DFT results

[DFT-r2SCAN] SrZrP2 in R-3m: bulk modulus K = 81 GPa
[HSE06 with spin–orbit coupling] Al2Si2O5(OH)4 in P1, electrons: maximum S²σ/τ at 300 K = 2.9 ×10¹⁰ W/(m K² s), maximum S²σ/τ at 600 K = 8.0 ×10¹⁰ W/(m K² s), maximum S²σ/τ at 900 K = 15 ×10¹⁰ W/(m K² s)